First-principles data

We ran v2-sregTM on BeTa (space group Cmcm) and found that its mean density of states in a window of roughly ±0.2 eV centred on EF is 0.643 states/eV per atom and its average Fermi velocity is 4.331 10⁵ m/s.